Computed values

| formula | space group | method | plasma frequency [eV] | rms Fermi velocity [×10⁵ m/s] | resistivity times mean free path [×10⁻¹⁶ Ω m²] | lowest plasma frequency [eV] | highest plasma frequency [eV] | resistivity times mean free path along best axis [×10⁻¹⁶ Ω m²] |
|---|---|---|---|---|---|---|---|---|
| Sr-Sc-Pd compound SrScPd | P4/nmm | r²SCAN | 3.00 | 3.31 | 19.5 | 1.89 | 3.42 | 15.3 |
| gold indium germanide (Au₄In₃Ge) | Pmm2 | r²SCAN | 6.10 | 9.86 | 13.6 | 4.98 | 6.70 | 11.5 |